Simulation summary

According to r2SCAN+rVV10, C$_6$H$_{16}$N$_2$O$_{10}$Te$_2$V$_2$ [P$\bar{1}$, triclinic] has a ΔE$_f$ of -0.84 eV atom⁻¹.
At the DFT-r2SCAN level, CsKNa2Li12Si4O16 [I4/m] shows a ΔE$_f$ of -2.51 eV atom⁻¹.
At the BEEF-vdW level, Cd$_2$La$_3$In intermetallic [P4/mmm, tetragonal] (remark: doubtful: it includes the strain energy of another functional's geometry) shows a ΔE$_f$ of -0.39 eV atom⁻¹.
At the r2SCAN+rVV10 level, C18H15BrO3 [P21] shows a ΔE$_f$ of -0.13 eV atom⁻¹.
At the DFT-r2SCAN level, radium gallium nitride (Ra$_3$GaN$_3$) [Pnma, orthorhombic] shows a ΔE$_f$ of -0.48 eV atom⁻¹.
At the DFT-r2SCAN level, rubidium calcium lead fluoride (Rb$_2$CaPbF$_6$) [Fm$\bar{3}$m, cubic] shows a ΔE$_f$ of -3.18 eV atom⁻¹.
According to r2SCAN+rVV10, Ag1 Cu1 F6 S1 [P1, triclinic] has a ΔE$_f$ of -1.63 eV atom⁻¹.
According to DFT-HSE06, Cl2 Li1 O4 Sb3 [Amm2, orthorhombic] has a ΔE$_f$ of -1.35 eV atom⁻¹.